Compound & Space group & Method & Electronic permittivity & Ionic permittivity & Refractive index & Birefringence & Reflectance below the gap & Electronic polarisability [Å³ per formula unit] \\
\hline
monoclinic Ag3F6Pd & P21/c & r2SCAN and HSE06 & 3.73 & 4.17 & 1.93 & 0.100 & 0.101 & 16.4 \\